* beta-Ga₂O₃ in C2/m, C–In complex (CO–InGa): HSE06 E_bind (C_O⁺³ + In_Ga⁰ → (C_O-In_Ga)⁺³, > 0 is attractive) -0.09 eV, E_bind (C_O⁰ + In_Ga⁰ → (C_O-In_Ga)⁰, > 0 is attractive) -0.18 eV, E_bind (C_O⁻¹ + In_Ga⁰ → (C_O-In_Ga)⁻¹, > 0 is attractive) -0.23 eV, E_bind (C_O⁻² + In_Ga⁰ → (C_O-In_Ga)⁻², > 0 is attractive) -0.04 eV
* BaZnTiF₇ in P2₁/c: r²SCAN+U hull distance 3 meV/atom, mass density 4.75 g/cc
* GaIrS₃ in P2₁/m, 300 K: r²SCAN+rVV10 single-grain lattice thermal conductivity κl (a axis, 100 nm grain) 5.3 W m⁻¹ K⁻¹, κL along b in a single 100 nm grain 17 W m⁻¹ K⁻¹, c-axis κph within one 100 nm crystallite 0.71 W m⁻¹ K⁻¹
* PdPtBe₄B₄ in Pmmm: r²SCAN volume 8.7 Å3/atom
* AgHf₂TeO₈ in Cmmm: r²SCAN Te–O nearest-neighbor distance 1.91 Å, Hf–O nearest-neighbor distance 2.05 Å, Ag–O nearest-neighbor distance 2.09 Å
* Pd3Tl2S2 in R-3m: r²SCAN electronic density of states at the Fermi level N(EF) 0.49 per eV per atom
* Mg7NiO8 in P4/mmm, (001) surface, ending in Mg2O2 over Mg2O2 and Mg2O2, from the bulk band edges: HSE06 surface ionisation energy 5.66 eV
* Nb₃Cr₈Al in R3m: r²SCAN Nb-4d N(EF) per eV per Nb atom 0.39, Cr-3d N(EF) per eV per Cr atom 0.60, Al-3p N(EF) per eV per Al atom 0.082
* KEuBr₃ in Cmcm: r²SCAN+rVV10 Eu local moment 6.89 μB
* ordered Hf₀.₅Ti₀.₅CoB₃ in C2/m, m/n superlattice, m = 2, n = 2: r²SCAN mass density 7.863 g/cc, mean nearest-neighbor separation 1.931 Å, lattice parameter a 17.60 Å, b 3.218 Å, lattice parameter c 6.103 Å, β angle of the conventional unit cell 90.01 degrees
* ordered HgS₀.₂₅Se₀.₇₅ in P3m1, with the lattice vectors of Cd₄SSe₃: PET-OMat-S (machine-learned potential) bulk modulus B0 51 GPa
* Cs3CaCe2S6 in C2/m: r²SCAN+rVV10 centre of gravity of the occupied S 3p states with respect to the Fermi energy -2.28 eV